Computed values

Task: estimate the r2SCAN+U result for Li3V2(PO4)3 (space group P21/c).
Answer: m$_{h}$ at 8° to [001] 16 m_0, hole effective mass at 8° from the normal to the bc plane 20 m_0 and m$_{h}$* along b 20 m_0

Task: estimate the r2SCAN result for Sc$_{2}$AsTe (space group R-3m).
Answer: electric field gradient V$_{zz}$ at Sc 0.19 ×10²¹ V/m², (V$_{xx}$ − V$_{yy}$)/V$_{zz}$ at the Sc site 0.00, magnitude of the Sc quadrupole coupling constant 0.999 MHz, maximum scandium nuclear quadrupole resonance (NQR) frequency 0.214 MHz, electric field gradient V$_{zz}$ at As 0.28 ×10²¹ V/m² and (V$_{xx}$ − V$_{yy}$)/V$_{zz}$ at the As site 0.00

Task: estimate the HSE06 result for Gd2TeO6 (space group P212121) (remark: the magnetic order is undecided).
Answer: total magnetic moment per atom 0.00 μB/atom

Q: What does HSE06 give for T2-MgAl2C2 (space group P-3m1)?
A: The HSE06 Fermi surface complexity factor for electrons is 6.2, the smallest principal electron effective mass (HSE06) is 0.34 m_0, the HSE06 conduction-band effective mass in the heavy-mass direction is 0.46 m_0, the min[E$_{CB2}$(k) − E$_{CB1}$(k)] for k near the CBM (HSE06) is 2.05 eV, the assured n-type complexity factor calculated with the HSE06 hybrid functional is 6.2 and the assured HSE06 electron DOS effective mass is 1.24 m_0.